{"compound": "LaZn2Ge2", "space_group": "P4/nmm", "method": "r²SCAN", "permittivity at 633 nm (ε1)": 0.00, "permittivity at 633 nm (ε2)": 29}
{"compound": "intermetallic Sc3MgGa12", "space_group": "P4/mmm", "method": "r²SCAN", "permittivity at 633 nm (ε1)": -19, "permittivity at 633 nm (ε2)": 37}
{"compound": "intermetallic Pd2Au2In", "space_group": "C2/m", "method": "r²SCAN", "permittivity at 633 nm (ε1)": -6.3, "permittivity at 633 nm (ε2)": 12}
{"compound": "intermetallic Pd2AuSn2", "space_group": "P-3m1", "method": "r²SCAN", "permittivity at 633 nm (ε1)": -9.0, "permittivity at 633 nm (ε2)": 19}
{"compound": "La4 P1 Sb2 Te1", "space_group": "P2/m", "method": "r2SCAN+rVV10", "permittivity at 633 nm (ε1)": 8.7, "permittivity at 633 nm (ε2)": 7.3}
{"compound": "intermetallic SrPtZn", "space_group": "Pnma", "method": "r²SCAN", "permittivity at 633 nm (ε1)": 2.2, "permittivity at 633 nm (ε2)": 19}